Calculated properties

ordered Mg0.25Cd0.75Te (P-4m2) by PET-OMat-S (machine-learned potential) → volume of the unit cell (8 atoms) 287.1 Å³
Ba3AlO (Pm-3m) by rMS-RPBEl → cell volume V (5 atoms) 167.8 Å³
CaCN2 (C2/m) by PBEsol → unit cell volume (Z = 2) 114.4 Å³
TiFeNiAl (F-43m) by r2SCAN → conventional cell volume (Z = 4) 199.0 Å³, volume per atom 12.44 Å³